Computed values

At the HSE06 level, PbSc3(BO3)4 (R32) shows a theoretical band-gap energy of 0.24 eV. At the r2SCAN level, a random alloy of Y1.5La1.5Ru (Pnma) (remark: The cell didn't keep the structure that is given, since the atoms of one kind of site moved 0.26 Å together, so its values are those of a distorted form) shows a V/N of 29.2 Å³ per atom. According to r2SCAN, ZnSc$_{2}$N (No. 63) has a bulk elastic modulus of 115 GPa. At the r2SCAN level, Sc3NiPd2 (P4/mmm) shows a plasma energy of 5.98 eV, a √⟨v_F²⟩ of 6.14 ×10⁵ m/s, a resistivity–mean free path product (ρλ) of 8.80 ×10⁻¹⁶ Ω m², a smallest intraband plasma frequency of 5.92 eV, a highest plasma frequency ω$_{p}$ in any direction of 6.11 eV and a figure of merit ρλ along the optimal transport axis of 8.78 ×10⁻¹⁶ Ω m². According to r2SCAN, Co2AlSi (Fm-3m) has a m(Co) of 0.74 Bohr magnetons and a m(Al) of -0.03 Bohr magnetons. At the r2SCAN level, IrSc$_{3}$Na$_{3}$O$_{8}$ (No. 166) shows a saturation magnetisation μ_0M_s of 0.064 T. According to r2SCAN, Al$_{5}$Ir$_{6}$Mn (No. 65) has an elastic stiffness constant C$_{44}$ of 146 GPa, an elastic stiffness constant C$_{55}$ of 146 GPa and an elastic stiffness constant C$_{66}$ of 115 GPa. At the HSE06 level, FeGaF₅ (Immm) shows a theoretical band-gap energy of 3.78 eV. At the r2SCAN+U level, BaCo$_{2}$P$_{2}$O$_{8}$ (No. 147) shows a total magnetic moment per atom of 0.00 μ_B/atom. According to r2SCAN, ThCr4Al8 (I4/mmm) has a G-modulus of 84.7 GPa, a Young's modulus of elasticity of 198 GPa, a Poisson's ratio ν of 0.17, a ρ of 5.08 g/cm³, a hydrostatic bulk modulus of 98.2 GPa and a universal elastic anisotropy (A$_{U}$) of 0.08. At the r2SCAN level, VGa$_{2}$O$_{4}$(101) surface (No. 74) (terminated by half a layer of V over Ga) shows a directionally averaged tensile surface stress of 2.4 N/m. At the r2SCAN level, Cs2SnGe3O9 (P63/m) shows a 298 K rms displacement ⟨u_c²⟩^(1/2) of oxygen atoms of 0.121 angstrom and a square root of the mean-square displacement (MSD) of O along an axis normal to c at 298 K of 0.107 angstrom. According to r2SCAN+U shifted to the HSE06 gap, Mn$_{2}$BaCs$_{3}$F$_{9}$ (No. 164) has an E$_{onset}$ (direct absorption, α = 1/μm) of 6.68 eV, a theoretical excess of the optical onset over the energy gap of 1.16 eV, an E$_{onset}$ (direct absorption, α = 10/μm) of 7.86 eV, a direct absorption coefficient at 589 nm of 0.00 per μm and an ideal PCE at 0.5 μm absorber thickness (direct transitions only) of 0.0 %. According to MACE-MPA-0 (machine-learned potential), ordered Sn$_{0.6}$Si$_{0.3}$Ge$_{0.1}$ (No. 160) (-1% uniaxial strain along [11-20]) has a lowest optical-branch frequency at the BZ center (negative for an imaginary mode) of 25.61 cm⁻¹. According to r2SCAN+D3(BJ), a two-dimensional (2D) nanosheet of UO$_{2}$F$_{2}$ (No. 166) (4 layers) has a cleavage energy E$_{cl}$ of 0.21 J/m². At the PET-OMAD-S (machine-learned potential) level, PtRhIrTi (No. 47) (-3% uniaxial strain along [100]) shows an energy relative to the unstrained structure of 12.23 meV atom⁻¹ and a σ$_{uniaxial}$ (tensile > 0) of -8.909 GPa.